Calculations on Ag2HgSiSe2S2 in C2 with r²SCAN+rVV10 yield a volume of the conventional unit cell of 373.0 Å³ and a number of atoms in the cell of 16.
With PET-OMat-S (machine-learned potential), we obtain for ErAuCu4 in F-43m a conventional cell volume (Z = 4) of 355.1 Å³.